Task: estimate the strained cells' stresses (r²SCAN+rVV10) result for MgCdSb4 (space group F222) (temperature: 600, bands: hse06, carriers: electrons, doping: 19).
Answer: AMSET input longitudinal modulus 56 GPa

Q: What does r2SCAN give for SnTa3S6 (space group P63/mcm)?
A: The per-axis rms displacement of Sn atoms from equilibrium at 0 K is 0.046 Å, the per-axis rms displacement of Ta atoms from equilibrium at 0 K is 0.029 Å and the per-axis rms displacement of S atoms from equilibrium at 0 K is 0.045 Å.

Task: estimate the r2SCAN result for Ga6SbAs5 (space group P31m).
Answer: CBM effective mass 0.06 m_e

Task: estimate the r2SCAN result for Bi3(O2)(PO4)3 (space group C2).
Answer: theoretical density 5.60 g/cm^3

Task: estimate the r²SCAN+U result for Fe2MoO4 (space group C2/m) (at 600 K).
Answer: intragrain lattice thermal conductivity along a for a grain size of 100 nm 5.6 W/(m·K), lattice thermal conductivity along the b axis within a single 100 nm grain 5.7 W/(m·K) and c-axis lattice thermal conductivity of a single 100 nm grain 6.0 W/(m·K)

Task: estimate the r2SCAN result for Ti3In (space group P21/m).
Answer: volume 18.3 Å3/atom

Task: estimate the r²SCANh result for BaSc2(SeO3)4 (space group P-1).
Answer: magnetic moment per atom 0.00 μB/atom

Task: estimate the PBEsol result for InGa2 (space group I4/mmm) (+3% uniaxial strain along [100], other dimensions held) (remark: doubtful: the k-mesh, or the interpolation on it, may be too coarse).
Answer: mean density of states in a window of roughly ±0.2 eV centred on EF 0.390 states/eV per atom, ⟨vF⟩ 11.66 10⁵ m/s, strain-induced change in total energy 3.888 meV atom⁻¹ and σ_uniaxial (tensile > 0) 1.967 GPa

Q: What does r2SCAN give for 99Ru Mössbauer spectroscopy of WRuPt4 (space group C2/m)?
A: The Ru isomer shift δ (vs. Ru metal) is -0.36 mm/s, the quadrupole coupling eQV_zz at the Ru site is -0.20 mm/s, the electric field gradient Vzz at Ru is -2.59 ×10²¹ V/m² and the η of the EFG at Ru is 0.47.

Q: What does r2SCAN give for Ge2Ta2O8(SO4) (space group Cc)?
A: The Fröhlich coupling constant α for holes is 9.03 and the effective longitudinal optical phonon frequency is 69 meV.

Q: What does r2SCAN give for CrNi14Ge (space group P4/mmm)?
A: The number of electrons in occupied 4p states per Ge atom is 3.2 and the occupied Ge 4p band center relative to the Fermi level is -5.09 eV.

Task: estimate the r2SCAN result for PuSbO5 (space group C2/c).
Answer: valence-band hole effective mass at an angle of 4° to the reciprocal axis c* 43 m_e

Q: What does HSE06 give for Cs3CaV2O8 (space group C2/m)?
A: The theoretical energy band gap is 0.00 eV.

Q: What does r2SCAN give for Hf10Si7 (space group P-31m)?
A: The Fermi-level DOS projected onto Hf 5d orbitals (per eV per Hf atom) is 0.58 and the Fermi-level DOS projected onto Si 3p orbitals (per eV per Si atom) is 0.090.

Task: estimate the r²SCAN with spin–orbit coupling result for electrons in TaRuSb (space group F-43m) (remark: The undoped crystal's own electrons and holes change the coefficient by 10 μV/K or more up to 10¹⁸ per cm³ at 900 K, and the second set's often at heavier doping and lower temperature too. Those values hang on the gap, and on giving electrons and holes the same relaxation time. HSE06 gives these bands a gap of 1.27 eV).
Answer: maximum PF/τ at 300 K with a Seebeck coefficient of at least 100 μV/K in magnitude 7.2 ×10¹⁰ W/(m K² s) and maximum PF/τ at 600 K with a Seebeck coefficient of at least 100 μV/K in magnitude 21 ×10¹⁰ W/(m K² s)

Task: estimate the HSE06 result for CaLaSe2 (space group P4/mmm).
Answer: theoretical energy band gap 0.00 eV